Task: estimate the r²SCAN result for Na2CdHfO4 (P2/m).
Answer: energy above hull 52 meV/atom, cohesive energy 5.02 eV/atom, density 6.59 g/cm³ and formation energy with spin-orbit coupling -2.396 eV/atom

Task: estimate the PET-OMat-S (machine-learned potential) result for FeNi$_9$Sn$_2$ (Immm).
Answer: volume 12.3 Å³/atom

Q: What does r²SCAN give for NbPd$_{14}$Zn (P4/mmm)?
A: The electrons per atom (filled shells, Nb 4d) is 3.8, the band centre from the Fermi level (filled shells, Nb 4d) is -3.43 eV, the electrons per atom (filled shells, Pd 4d) is 9.3, the band centre from the Fermi level (filled shells, Pd 4d) is -2.69 eV, the electrons per atom (filled shells, Zn 3d) is 10 and the band centre from the Fermi level (filled shells, Zn 3d) is -7.03 eV.

Task: estimate the HSE result for Br$_6$NaTlU (P$\bar{3}$1c).
Answer: calculated least direct gap 2.90 eV

Q: What does r²SCAN give for GeMg$_6$Sn$_2$ (Immm) (absolute temperature 600 K)?
A: The lattice thermal conductivity (a) is 2.8 W/(m K), the lattice thermal conductivity (b) is 2.7 W/(m K) and the lattice thermal conductivity (c) is 2.5 W/(m K).

Q: What does r²SCAN give for CoMnP$_2$Sr (I$\bar{4}$m2)?
A: The site moments (Mn) is 3.02 μB, the site moments (Co) is -1.31 μB and the site moments (P) is -0.07 μB.

Task: estimate the r²SCAN+rVV10 with HSE06 band edges result for Zn(0001) on YAlO3(001) (orthorhombic perovskite structure).
Answer: electron barrier 3.43 eV

Q: What does r²SCAN give for Au$_2$Si$_2$Sr (I4/mmm)?
A: The superconducting gap is 0.099 meV, the London penetration depth is 42 nm, the coherence length is 1300 nm, the Sommerfeld coefficient with phonon enhancement is 5.2 mJ/(K² mol of formula units), the states of both spins at Fermi level is 0.30 per eV per atom and the plasma energy is 5.7 eV.

Task: estimate the GGA-PBEsol result for AgCaSi$_2$Zn (I$\bar{4}$m2).
Answer: lowest optical phonon at the zone centre (negative if imaginary) 88.54 cm⁻¹, resistivity from phonons at 300 K (in the basal plane) 10.89 μΩ cm, resistivity from phonons at 300 K (along c) 12.82 μΩ cm, electron-phonon coupling constant λ 0.252 and electrons' mean free path at 300 K 17.87 nm

Task: estimate the r²SCAN result for NbRu$_3$V$_2$ (P4/mmm).
Answer: states at the Fermi level 0.70 per eV per atom

Q: What does PET-MAD-S 1.6 (machine-learned potential) give for Ga$_3$In$_2$P$_4$Sb (Cm) (remark: without LO-TO splitting)?
A: The top optical phonon is 358 cm-1.

Task: estimate the r²SCAN+rVV10 result for a-Ge$_{35}$Sb$_5$Te$_{60}$ (remark: a learned potential made the glass).
Answer: density 5.546 g/cm³, Young's modulus 22.833 GPa, mean coordination 2.802, mean bond length 2.737 Å and formation energy 0.047 eV/atom